| formula | space group | theory | total energy with respect to the I-42d structure [meV/atom] |
|---|---|---|---|
| BeZnS2 | Pmc21 | r²SCAN | 13.11 |